compound	space group	case	method	result	experiment
fluorite calcium difluoride	-	under uniaxial strain of -2% in the [110] direction	r²SCAN+D4	theoretical min. direct gap 8.335 eV	unstrained CaF2 (fluorite, Fm-3m): smallest direct gap 11.7 eV (single crystal, Γ15-Γ1 interband transition, above exciton peak, reflection spectra)
Mg4BeSe2Te3	Imm2, no. 44	-	PBEsol	theoretical min. direct gap 1.888 eV	-
C18H14O2Se2	P-1, no. 2	ε_biax = +1.5% in the (001) plane	r²SCAN50	theoretical min. direct gap 4.042 eV	-
HfZr3F8	R3m, no. 160	-	LDA	theoretical min. direct gap 1.679 eV	-
LaH2I	R-3m, no. 166	[11-20], [1-100] shear strain component = +1.5%	rSCAN	theoretical min. direct gap 2.946 eV	-
TlSr2BiO5	Immm, no. 71	-	HSE06	theoretical min. direct gap 3.119 eV; orientationally averaged effective hole mass (harmonic average) 1.030 m0	-
MgAl2SeSTe2	P1, no. 1	-	RS-DDH	theoretical min. direct gap 3.047 eV	-
Cd3Zn2Te4Se	Cm, no. 8	-	SG4	theoretical min. direct gap 0.591 eV	-
In4AlP4As	R3m, no. 160	ε_biax = +2% in the (11-20) plane	WC	theoretical min. direct gap 0.197 eV	-
C4H4GaI3N2	P-1, no. 2	ε_biax = +1.6% in the (001) plane	HSE06+D3(BJ)	theoretical min. direct gap 3.369 eV	-
delafossite silver aluminium oxide	R-3m, no. 166	-	SOGGA11	theoretical min. direct gap 2.908 eV	-
RbKCaSnO4	P2/m, no. 10	ε_biax = -1.5% in the (001) plane	HISS	theoretical min. direct gap 4.841 eV	-